Computed values

Q: What does AM05 give for Al3NAs2 (#119)?
A: The unit cell volume is 212.3 Å³, the number of atoms in the cell is 12 and the volume per atom is 17.69 Å³.

Q: What does r²SCAN+U+rVV10 give for TiCaF5 (#15)?
A: The volume of the unit cell is 414.4 Å³, the number of atoms in the cell is 28 and the volume per atom is 14.80 Å³.